{"compound": "In₂CrVO₆", "space_group": "R3, rhombohedral", "method": "HSE", "clamped-ion dielectric permittivity ε(∞)": 4.71, "index of refraction (n)": 2.17, "birefringence": 0.069, "sub-gap reflectivity R": 0.136, "α_e [Å³ per formula unit]": 14.8}
{"compound": "TlPbI3", "space_group": "R-3", "method": "r²SCAN", "formation energy [eV atom⁻¹]": -0.89}
{"compound": "Sc2Mg2AuCd3", "space_group": "P-4m2", "method": "r²SCAN", "ρλ figure of merit along the worst transport axis [×10⁻¹⁶ Ω m²]": 20.6}
{"compound": "Ba2Ag2CuMgF14", "space_group": "C2/c", "method": "r²SCAN", "atomic volume [A^3/atom]": 13.5}
{"compound": "YF3", "space_group": "P-3c1", "method": "r²SCAN+U, at the ground state's structure", "estimated energy separation from the Ce³⁺ 5d state to the conduction band minimum [eV]": 1.32}
{"compound": "Ag₂ZnAlF₇ weberite", "method": "r²SCAN", "electric field gradient V_zz at Zn [×10²¹ V/m²]": -2.12, "η_Q(Zn)": 0.11, "magnitude of e²qQ/h at the Zn site [MHz]": 6.25, "position of the highest-frequency peak in the zinc NQR spectrum [MHz]": 1.87, "electric field gradient V_zz at Al [×10²¹ V/m²]": 0.42, "η_Q(Al)": 0.26}
{"compound": "LaNpO₄(OH)₂", "space_group": "P-1, triclinic", "method": "HSE", "computed lowest direct bandgap [eV]": 3.30, "bandgap calculated with spin–orbit coupling (SOC) [eV]": 2.93, "computed minimum vertical band gap in the presence of SOC [eV]": 3.02}
{"compound": "Rh₃Pb₂Se₂", "space_group": "R-3m, rhombohedral", "method": "r²SCAN", "temperature coefficient of resistivity at 300 K [% per K]": 0.35, "volume resistivity at 77 K [uOhm cm]": 18, "8 nm wire resistivity at 300 K along the best of three axes [uOhm cm]": 110, "current-weighted MFP at 300 K [nm]": 3.3, "Drude scattering time τ at 300 K [fs]": 8.3, "carrier thermal conductivity at 300 K according to the Wiedemann–Franz law [W/(m·K)]": 8.5}
{"compound": "Zr₅Ga₂Bi", "space_group": "I4/mcm, tetragonal", "method": "r²SCAN", "absorption cross section per unit volume of a small sphere in water from 400 to 700 nm [μm²/μm³]": 15, "absorption cross section per unit volume of a small sphere in water from 700 to 1350 nm [μm²/μm³]": 7.2}
{"compound": "ordered In₀.₅Al₀.₅N", "space_group": "Pna2₁, orthorhombic", "system": "Pd_In center", "method": "r²SCAN, against HSE06's band edges", "donor ionisation energy (E_C − E_D) [eV]": 1.80, "acceptor level above the VBM [eV]": 2.24, "deepest defect energy level (above the VBM or below the CBM, whichever is closer) [eV]": 0.98}
{"compound": "RuSi (ruthenium monosilicide)", "space_group": "P2₁/c, monoclinic", "method": "MS2", "DOS within ~0.2 eV of E_F [states/eV per atom]": 0.450}
{"compound": "Sr₁₂RhBi₆", "space_group": "R-3, rhombohedral", "method": "r²SCAN+rVV10", "atomic volume [A^3/atom]": 42.6}